Computed values

1. C₂H₁₀Li₂N₂O₈S₂ (space group C2/c), n-type carriers: HSE06+SOC thermopower at 900 K for a doping level of 1e+18 cm⁻³ -640 μV/K, thermopower at 900 K for a doping level of 1e+19 cm⁻³ -442 μV/K, thermopower at 900 K for a doping level of 1e+20 cm⁻³ -247 μV/K, thermopower at 900 K for a doping level of 1e+21 cm⁻³ -80 μV/K
2. Ga2S3 (space group I41md), holes: HSE06+SOC thermopower at 900 K for a doping level of 1e+18 cm⁻³ 738 μV/K, thermopower at 900 K for a doping level of 1e+19 cm⁻³ 540 μV/K, thermopower at 900 K for a doping level of 1e+20 cm⁻³ 343 μV/K, thermopower at 900 K for a doping level of 1e+21 cm⁻³ 156 μV/K
3. tin(II) monofluorophosphate (space group P2₁/c), hole carriers: r²SCAN+SOC thermopower at 900 K for a doping level of 1e+18 cm⁻³ 725 μV/K, thermopower at 900 K for a doping level of 1e+19 cm⁻³ 527 μV/K, thermopower at 900 K for a doping level of 1e+20 cm⁻³ 331 μV/K, thermopower at 900 K for a doping level of 1e+21 cm⁻³ 148 μV/K
4. CaCuN (space group P4₂/mmc), n-type carriers: r²SCAN+SOC (remark: The undoped crystal's own electrons and holes change the coefficient by 10 μV/K or more up to 10¹⁹ per cm³ at 600 K and up to 10²⁰ at 900 K, and the second set's often at heavier doping and lower temperature too. Those values hang on the gap, and on giving electrons and holes the same relaxation time. r2SCAN usually makes a gap too narrow. HSE06 gives these bands a gap of 1.36 eV) thermopower at 900 K for a doping level of 1e+18 cm⁻³ -190 μV/K, thermopower at 900 K for a doping level of 1e+19 cm⁻³ -227 μV/K, thermopower at 900 K for a doping level of 1e+20 cm⁻³ -242 μV/K, thermopower at 900 K for a doping level of 1e+21 cm⁻³ -83 μV/K
5. BaSi₂O₂N₂ (space group Pbcn), hole carriers: r²SCAN+SOC thermopower at 900 K for a doping level of 1e+18 cm⁻³ 774 μV/K, thermopower at 900 K for a doping level of 1e+19 cm⁻³ 576 μV/K, thermopower at 900 K for a doping level of 1e+20 cm⁻³ 379 μV/K, thermopower at 900 K for a doping level of 1e+21 cm⁻³ 197 μV/K
6. Sr₃Ga₂P₄ (space group C2/c), n-type carriers: HSE06+SOC thermopower at 900 K for a doping level of 1e+18 cm⁻³ -712 μV/K, thermopower at 900 K for a doping level of 1e+19 cm⁻³ -515 μV/K, thermopower at 900 K for a doping level of 1e+20 cm⁻³ -322 μV/K, thermopower at 900 K for a doping level of 1e+21 cm⁻³ -150 μV/K
7. ordered Ba₀.₈Sr₀.₂O (space group I4/m), n-type carriers: HSE06+SOC thermopower at 900 K for a doping level of 1e+18 cm⁻³ -657 μV/K, thermopower at 900 K for a doping level of 1e+19 cm⁻³ -459 μV/K, thermopower at 900 K for a doping level of 1e+20 cm⁻³ -264 μV/K, thermopower at 900 K for a doping level of 1e+21 cm⁻³ -94 μV/K
8. SrB2S4 (space group P21/c), electrons: HSE06+SOC thermopower at 900 K for a doping level of 1e+18 cm⁻³ -742 μV/K, thermopower at 900 K for a doping level of 1e+19 cm⁻³ -544 μV/K, thermopower at 900 K for a doping level of 1e+20 cm⁻³ -346 μV/K, thermopower at 900 K for a doping level of 1e+21 cm⁻³ -151 μV/K
9. BaAg₂SiTe₃S (space group Cm), n-type carriers: r²SCAN+SOC (remark: The undoped crystal's own electrons and holes change the coefficient by 10 μV/K or more up to 10¹⁸ per cm³ at 900 K, and the second set's often at heavier doping and lower temperature too. Those values hang on the gap, and on giving electrons and holes the same relaxation time. r2SCAN usually makes a gap too narrow. HSE06 gives these bands a gap of 1.28 eV) thermopower at 900 K for a doping level of 1e+18 cm⁻³ -533 μV/K, thermopower at 900 K for a doping level of 1e+19 cm⁻³ -390 μV/K, thermopower at 900 K for a doping level of 1e+20 cm⁻³ -210 μV/K, thermopower at 900 K for a doping level of 1e+21 cm⁻³ -78 μV/K
10. ordered MgSe₀.₇₅S₀.₂₅ (space group Pmn2₁), hole carriers: HSE06+SOC thermopower at 900 K for a doping level of 1e+18 cm⁻³ 736 μV/K, thermopower at 900 K for a doping level of 1e+19 cm⁻³ 538 μV/K, thermopower at 900 K for a doping level of 1e+20 cm⁻³ 342 μV/K, thermopower at 900 K for a doping level of 1e+21 cm⁻³ 160 μV/K
11. SrY₂GeN₄ (space group Cmcm), hole carriers: HSE06+SOC thermopower at 900 K for a doping level of 1e+18 cm⁻³ 769 μV/K, thermopower at 900 K for a doping level of 1e+19 cm⁻³ 571 μV/K, thermopower at 900 K for a doping level of 1e+20 cm⁻³ 374 μV/K, thermopower at 900 K for a doping level of 1e+21 cm⁻³ 188 μV/K
12. BaSe₂S (space group P4̄2₁m), n-type carriers: HSE06+SOC thermopower at 900 K for a doping level of 1e+18 cm⁻³ -622 μV/K, thermopower at 900 K for a doping level of 1e+19 cm⁻³ -425 μV/K, thermopower at 900 K for a doping level of 1e+20 cm⁻³ -237 μV/K, thermopower at 900 K for a doping level of 1e+21 cm⁻³ -106 μV/K
13. Ca₅Si₂N₆ (space group C2/m), n-type carriers: HSE06+SOC thermopower at 900 K for a doping level of 1e+18 cm⁻³ -696 μV/K, thermopower at 900 K for a doping level of 1e+19 cm⁻³ -498 μV/K, thermopower at 900 K for a doping level of 1e+20 cm⁻³ -301 μV/K, thermopower at 900 K for a doping level of 1e+21 cm⁻³ -118 μV/K
14. alpha-Zr₂N₂S, n-type carriers: r²SCAN+SOC (remark: The undoped crystal's own electrons and holes change the coefficient by 10 μV/K or more up to 10¹⁸ per cm³ at 900 K, and the second set's often at heavier doping and lower temperature too. Those values hang on the gap, and on giving electrons and holes the same relaxation time. r2SCAN usually makes a gap too narrow. HSE06 gives these bands a gap of 1.42 eV) thermopower at 900 K for a doping level of 1e+18 cm⁻³ -550 μV/K, thermopower at 900 K for a doping level of 1e+19 cm⁻³ -402 μV/K, thermopower at 900 K for a doping level of 1e+20 cm⁻³ -212 μV/K, thermopower at 900 K for a doping level of 1e+21 cm⁻³ -69 μV/K
15. ZnBeSe₂ (space group Pmn2₁), n-type carriers: r²SCAN+SOC thermopower at 900 K for a doping level of 1e+18 cm⁻³ -676 μV/K, thermopower at 900 K for a doping level of 1e+19 cm⁻³ -481 μV/K, thermopower at 900 K for a doping level of 1e+20 cm⁻³ -304 μV/K, thermopower at 900 K for a doping level of 1e+21 cm⁻³ -147 μV/K
16. KLaPdO₃ (space group C2/m), hole carriers: HSE06+SOC thermopower at 900 K for a doping level of 1e+18 cm⁻³ 823 μV/K, thermopower at 900 K for a doping level of 1e+19 cm⁻³ 625 μV/K, thermopower at 900 K for a doping level of 1e+20 cm⁻³ 426 μV/K, thermopower at 900 K for a doping level of 1e+21 cm⁻³ 225 μV/K
17. CaSb₂O₄ (space group C2/m), hole carriers: HSE06+SOC thermopower at 900 K for a doping level of 1e+18 cm⁻³ 698 μV/K, thermopower at 900 K for a doping level of 1e+19 cm⁻³ 500 μV/K, thermopower at 900 K for a doping level of 1e+20 cm⁻³ 305 μV/K, thermopower at 900 K for a doping level of 1e+21 cm⁻³ 135 μV/K
18. K2NiF4-type strontium orthostannate (space group I4/mmm), hole carriers: HSE06+SOC thermopower at 900 K for a doping level of 1e+18 cm⁻³ 780 μV/K, thermopower at 900 K for a doping level of 1e+19 cm⁻³ 582 μV/K, thermopower at 900 K for a doping level of 1e+20 cm⁻³ 384 μV/K, thermopower at 900 K for a doping level of 1e+21 cm⁻³ 195 μV/K
19. BaSr₅Te₆ (space group C2/m), n-type carriers: r²SCAN+SOC thermopower at 900 K for a doping level of 1e+18 cm⁻³ -624 μV/K, thermopower at 900 K for a doping level of 1e+19 cm⁻³ -426 μV/K, thermopower at 900 K for a doping level of 1e+20 cm⁻³ -233 μV/K, thermopower at 900 K for a doping level of 1e+21 cm⁻³ -79 μV/K
20. copper indium sulfide (space group Pna2₁), hole carriers: HSE06+SOC thermopower at 900 K for a doping level of 1e+18 cm⁻³ 722 μV/K, thermopower at 900 K for a doping level of 1e+19 cm⁻³ 530 μV/K, thermopower at 900 K for a doping level of 1e+20 cm⁻³ 334 μV/K, thermopower at 900 K for a doping level of 1e+21 cm⁻³ 153 μV/K
21. NbO(PO4) (space group P4/n), holes: HSE06+SOC thermopower at 900 K for a doping level of 1e+18 cm⁻³ 857 μV/K, thermopower at 900 K for a doping level of 1e+19 cm⁻³ 658 μV/K, thermopower at 900 K for a doping level of 1e+20 cm⁻³ 460 μV/K, thermopower at 900 K for a doping level of 1e+21 cm⁻³ 263 μV/K
22. corundum-type indium oxide (space group R3̄c), hole carriers: r²SCAN+SOC thermopower at 900 K for a doping level of 1e+18 cm⁻³ 932 μV/K, thermopower at 900 K for a doping level of 1e+19 cm⁻³ 734 μV/K, thermopower at 900 K for a doping level of 1e+20 cm⁻³ 536 μV/K, thermopower at 900 K for a doping level of 1e+21 cm⁻³ 339 μV/K
23. La₂O₂(O₂) (space group C2/m), hole carriers: r²SCAN+SOC thermopower at 900 K for a doping level of 1e+18 cm⁻³ 868 μV/K, thermopower at 900 K for a doping level of 1e+19 cm⁻³ 670 μV/K, thermopower at 900 K for a doping level of 1e+20 cm⁻³ 472 μV/K, thermopower at 900 K for a doping level of 1e+21 cm⁻³ 274 μV/K
24. AgAsO3 (space group R-3), electrons: r²SCAN+SOC (remark: The undoped crystal's own electrons and holes change the coefficient by 10 μV/K or more up to 10¹⁸ per cm³ at 900 K, and the second set's often at heavier doping and lower temperature too. Those values hang on the gap, and on giving electrons and holes the same relaxation time. r2SCAN usually makes a gap too narrow. HSE06 gives these bands a gap of 2.17 eV) thermopower at 900 K for a doping level of 1e+18 cm⁻³ -444 μV/K, thermopower at 900 K for a doping level of 1e+19 cm⁻³ -282 μV/K, thermopower at 900 K for a doping level of 1e+20 cm⁻³ -114 μV/K
25. ZrSn₂O₆ (space group P3̄1m), hole carriers: r²SCAN+SOC thermopower at 900 K for a doping level of 1e+18 cm⁻³ 874 μV/K, thermopower at 900 K for a doping level of 1e+19 cm⁻³ 676 μV/K, thermopower at 900 K for a doping level of 1e+20 cm⁻³ 478 μV/K, thermopower at 900 K for a doping level of 1e+21 cm⁻³ 280 μV/K
26. Ca3Rh(CN)3 (space group P63/m), electrons: r²SCAN+SOC (remark: The undoped crystal's own electrons and holes change the coefficient by 10 μV/K or more up to 10¹⁹ per cm³ at 900 K, and the second set's often at heavier doping and lower temperature too. Those values hang on the gap, and on giving electrons and holes the same relaxation time. r2SCAN usually makes a gap too narrow. HSE06 gives these bands a gap of 1.29 eV) thermopower at 900 K for a doping level of 1e+18 cm⁻³ -386 μV/K, thermopower at 900 K for a doping level of 1e+19 cm⁻³ -400 μV/K, thermopower at 900 K for a doping level of 1e+20 cm⁻³ -228 μV/K, thermopower at 900 K for a doping level of 1e+21 cm⁻³ -78 μV/K
27. Bi2TeS2 (space group R3m), holes: r²SCAN+SOC (remark: The undoped crystal's own electrons and holes change the coefficient by 10 μV/K or more up to 10¹⁸ per cm³ at 300 K, up to 10¹⁹ at 600 K and up to 10²⁰ at 900 K, and the second set's often at heavier doping and lower temperature too. Those values, of which some even have their sign reversed, hang on the gap, and on giving electrons and holes the same relaxation time. r2SCAN usually makes a gap too narrow. HSE06 gives these bands a gap of 0.31 eV) thermopower at 900 K for a doping level of 1e+18 cm⁻³ -43 μV/K, thermopower at 900 K for a doping level of 1e+20 cm⁻³ 274 μV/K, thermopower at 900 K for a doping level of 1e+21 cm⁻³ 157 μV/K